Computed values

When BaHBr (space group P4/nmm) is calculated with DFT-r2SCAN, the net moment is 0.00 μB/formula unit. When Zn3In3Al4SnSbN12 (space group P1) is calculated with DFT-r2SCAN, the magnetic moment is 0.00 μB per formula unit.